[HSE06] RhInO3 (Pnma): calculated least direct gap = 2.19 eV, calculated band gap with spin-orbit coupling = 2.18 eV
[HSE06] C9H13EuN4O9 (P-1): calculated least direct gap = 1.69 eV
[HSE06] Ta5CuBiAg5Cs12Te20Se4 (F222): calculated least direct gap = 1.01 eV, calculated band gap with spin-orbit coupling = 0.93 eV
[HSE06] WLaBa2O6 (P21/c): calculated least direct gap = 0.97 eV
[HSE06] calcium dialuminate (Pmn21): calculated least direct gap = 5.83 eV, calculated band gap with spin-orbit coupling = 5.56 eV
[HSE06] KCoFe2Br8 (P1): calculated least direct gap = 1.46 eV
[r²SCAN] AuK2PO4 (P21/m): calculated least direct gap = 2.36 eV, calculated band gap with spin-orbit coupling = 2.28 eV
[HSE06] CdYRbS3 (Cmcm): calculated least direct gap = 3.70 eV